First-principles data

crystal, space group, case, functional, result
NaEuIrH₆, #216, -, r2SCAN shifted to the HSE06 gap, direct absorption at 589 nm 15 per μm; efficiency of an ideal solar cell 0.5 μm thick by direct absorption 25.0 %
CuGeAsSe, R3m, "(10-11) surface, ending in half a plane of Se over Cu and, on the other side, ending in half a plane of Se over Ge", DFT-r2SCAN, mean surface energy 0.71 J/m²; mean tensile surface stress averaged over directions 1.8 N/m